DFT results

r2SCAN+rVV10 run on Si0.61P0.25Al0.14O2.06 glass (remark: a learned potential made the glass; the cells have voids; this method failed its lab check; its conductivities tend to be low) finished: thermal conductivity (Allen-Feldman, 600 K) = 1.03 W/mK
r2SCAN+rVV10 run on Ge0.47Se0.34In0.19 glass (remark: a learned potential made the glass; this method failed its lab check; its conductivities tend to be low) finished: thermal conductivity (Allen-Feldman, 100 K) = 0.207 W/mK, thermal conductivity (Allen-Feldman, 150 K) = 0.225 W/mK, thermal conductivity (Allen-Feldman, 200 K) = 0.232 W/mK, thermal conductivity (Allen-Feldman, 250 K) = 0.236 W/mK, thermal conductivity (Allen-Feldman, 400 K) = 0.240 W/mK, thermal conductivity (Allen-Feldman, 500 K) = 0.241 W/mK